First-principles data

- B2K2O6Zr [No. 166], N-on-O substitution: DD-RSH-CAM transition level above valence band (0/-1) 4.10 eV, transition level below conduction band (0/-1) 3.50 eV
- Ba4MoO12Pu3 [No. 2]: r2SCAN+U largest spin moment within a sphere 3.51 μB
- B2CoMn [No. 38]: DFT-r2SCAN nearest neighbours (B–B) 1.76 Å, nearest neighbours (Mn–B) 2.15 Å, nearest neighbours (Co–B) 2.17 Å
- Al8Sc3Zr [No. 156]: DFT-r2SCAN calculated band gap 0.00 eV